Calculated properties

| Formula | Space group | System | Theory | Remark | Result |
|---|---|---|---|---|---|
| Mg3WO6 | P21/c | (001) surface, 11.3 Å film | r2SCAN | - | surface energy per unit area 1.32 J m-2 |
| CaB₃O₅(OH) | Pna2₁ | - | r2SCAN | signs depend on the cell's orientation | SHG coefficient d32 -0.86 pm/V; SHG coefficient d33 0.69 pm/V; SHG coefficient d31 0.41 pm/V |